DFT results

r2SCAN predicts that Sc₅Ge₃ (space group P6₃/mcm, #193) has a superconducting temperature at other mu star (0.10) of 0.00 K and a superconducting temperature at other mu star (0.16) of 0.00 K.
r2SCAN predicts that Ti₅GaAl₄ (space group P4/mmm, #123) has a superconducting temperature at other mu star (0.10) of 0.69 K and a superconducting temperature at other mu star (0.16) of 0.00 K.
PBEsol + spin-orbit coupling gives hafnium tin carbide MAX phase a superconducting temperature at other mu star (0.10) of 0.27 K and a superconducting temperature at other mu star (0.16) of 0.00 K.
PBEsol + spin-orbit coupling predicts that D022 TaNi₃ (space group I4/mmm, #139) has a superconducting temperature at other mu star (0.10) of 0.00 K and a superconducting temperature at other mu star (0.16) of 0.00 K.